Cr6Rh5Pt in Immm, orthorhombic by DFT (r2SCAN) -> absolute local spin moment on Cr including SOC 2.92 Bohr magnetons
Sr3MgAl in Cmcm, orthorhombic by DFT (r2SCAN) -> mean atoms-in-molecules (AIM) basin volume for Sr 27.9 Å3, mean atoms-in-molecules (AIM) basin volume for Mg 47.8 Å3, mean atoms-in-molecules (AIM) basin volume for Al 57.2 Å3
Sr2Mg5Al5 in Pmmm by DFT (r2SCAN) -> lightness (L*) 85, CIELAB a* (+ red, − green) 0.00, b* -2, C* (CIELAB color) 2
Sb3O7F in Cmmm, orthorhombic, (100) surface, 2 O termination above Sb3O3F by DFT (r2SCAN) -> half the trace of the surface stress tensor (tensile positive) 1.8 N/m
CdSnGe2As4 in I-4, tetragonal by HSE03 -> density of states within about 0.4 eV of the Fermi energy 0.370 states/eV per atom
KCaBeCl5 in C2/c, monoclinic by r2SCAN+rVV10 shifted to the HSE06 gap -> static refractive index n(0) 1.63, electronic dielectric constant 2.66, index of refraction n for 589 nm light 1.65, static electronic birefringence 0.014, Δn(589 nm) 0.014, Abbe's number 50
ordered BeGa0.5Al2.5SiN5 in P21, monoclinic by DFT (r2SCAN) -> heat of formation -1.4 eV atom⁻¹
LiZnRhF6 in P42nm, tetragonal by DFT (r2SCAN) -> m_h* (ab plane) 21 mₑ